- ZnCm$_{2}$TiO$_{6}$ (P2$_{1}$/c): r²SCAN abs(m$_{s}$) on Cm (SOC) 6.19 μB